Simulation summary

Rb5AuO2Te [P4/mmm] by PBEsol+D3 → formation energy -1.02 eV per atom
I41/amd Sn(100) on Pmmn RuB2(001) by r2SCAN+rVV10 → work of separation 2.87 J/m², shortest distance across 2.40 Å, contact potential 0.44 eV